First-principles data

Al2Te3 (Imm2, No. 44) / r²SCAN / magnetic moment: 0.00 Bohr magnetons per atom
PbPd3 (Pm-3m, No. 221) / r2SCAN+rVV10 / magnetic moment: 0.00 Bohr magnetons per atom
Ir5Sb3Te5Se2 (Cm, No. 8) / r2SCAN+rVV10 / magnetic moment: 0.00 Bohr magnetons per atom
CrVO4-type GaPO4 (Cmcm, No. 63) / r²SCAN / magnetic moment: 0.00 Bohr magnetons per atom
ordered Cs0.5Li0.5HgBr3 (P32, No. 145) / r2SCAN+rVV10 / magnetic moment: 0.00 Bohr magnetons per atom
melilite-type Be2LiNa2F7 / r²SCAN / magnetic moment: 0.00 Bohr magnetons per atom
Mn2BaAsP (I4mm, No. 107) / r²SCAN / magnetic moment: 0.00 Bohr magnetons per atom
SrH2 (Fm-3m, No. 225) / r²SCAN / magnetic moment: 0.00 Bohr magnetons per atom